{"compound": "Hf2RhAu3", "space_group": "P4mm", "method": "GGA-PBEsol", "cell volume (6 atoms) [Å³]": 104.5, "volume per atom [Å³]": 17.42}
{"compound": "cubic GaMo4S8", "space_group": "No. 216", "method": "GGA-PBE", "unit-cell volume [Å³]": 944.8, "number of atoms in the cell": 52}
{"compound": "tetragonal Pb2TaSnO6", "space_group": "No. 123", "method": "GGA-PBE", "volume of the unit cell (10 atoms) [Å³]": 142.5}
{"compound": "rhombohedral GaAlO3", "space_group": "No. 161", "method": "MACE-MPA-0 (machine-learned potential)", "conventional cell volume (hexagonal axes) [Å³]": 279.4, "number of formula units Z": 6, "volume per atom [Å³]": 9.313}
{"compound": "monoclinic Y4CoNi3Sn2", "space_group": "No. 8", "method": "GGA-PBEsol", "unit-cell volume [Å³]": 390.7, "number of atoms in the cell": 20}
{"compound": "orthorhombic strontium thioaluminate (SrAl2S4)", "space_group": "No. 70", "method": "r²SCAN", "unit-cell volume (224 atoms) [Å³]": 5264}
{"compound": "rhombohedral ZnCdGaSc3O8", "space_group": "No. 160", "method": "r²SCAN", "unit cell volume (hexagonal axes, Z = 3) [Å³]": 506.5, "volume per atom [Å³]": 12.06}
{"compound": "Cu6SeS5", "space_group": "Cm", "method": "PET-OMat-S (machine-learned potential)", "cell volume [Å³]": 418.3, "number of atoms in the cell": 24}